Formula; Symmetry; Case; Method; Remark; Result
film of niobium disilicide (10-11) on potassium lutetium sulfide (0001); -; -; r2SCAN+rVV10; -; "shortest film–substrate distance 3.22 angstrom; interface dipole barrier 2.80 eV"
CTe2; Pbcn; -; HSE12s; doubtful; average electron effective mass 0.73 m0
Ni2Sc2O5; P-1; -; r2SCAN+U; -; "crystal density 5.21 g/cc; decomposition energy (negative if stable) 52 meV/atom"
Hf3Zr2TiAu6; Cmm2; -; PET-MAD-S 1.6 (machine-learned potential); -; volume 19 Å3/atom
BaGdCuSe3; Cmcm; T/K = 300; r2SCAN+rVV10; -; "lattice component of thermal conductivity (κ_l) 2.1 W/(m K); phonon thermal conductivity of the isotopically pure crystal 2.1 W/(m K); lattice thermal conductivity including grain-boundary scattering (100 nm grains) 1.5 W/(m K); phononic thermal diffusivity 1.3 mm²/s; heat capacity at constant volume (C_v) 1.56 MJ/(m³ K); heat-capacity-weighted anharmonic linewidth-to-frequency ratio in percent 2.5"
RbCaSb; P4/nmm; -; HSE; -; "cell parameter a 5.391 angstrom; c lattice constant 8.525 angstrom; crystal density 3.314 g/cc; avg. NN distance r_NN 3.361 angstrom; shortest nearest-neighbor distance 3.170 angstrom"
Ba3MoN3; P6_3/m; (10-11) face; r²SCAN; -; γ_surf 0.6 J/m²
AgAu3Ga2; C2/c; -; r²SCAN; -; "Ag-site V_zz -4.25 ×10²¹ V/m²; η of the EFG at Ag 0.23; Ga-site V_zz -6.30 ×10²¹ V/m²; η of the EFG at Ga 0.51; unsigned quadrupole coupling constant (QCC) of Ga 26.0 MHz; highest-frequency Ga NQR line 13.6 MHz"
Ca4Ni2RuC5; C2/m; -; r²SCAN; -; volume 16 Å3/atom
Ga2At3; I41/amd; -0.75% biaxial strain in the (110) plane; GGA-PBEsol; -; volume 35 Å3/atom
LaPt4Al; Cmmm; -; r²SCAN; -; average interband ε₂ between 800 and 2500 nm 45
BaMg5In2; Immm; -; r²SCAN; -; "absorptive part of the interband relative permittivity at 3 eV 11; absorptive part of the interband relative permittivity at 5 eV 2.0"